Calculated properties

Cs$_2$CaSnCl$_6$ (space group Fm$\bar{3}$m) by HSE06 → calculated minimum direct band gap 4.46 eV, calculated band-gap energy (incl. SOC) 4.36 eV, calculated E$_g$^dir (with SOC) 4.36 eV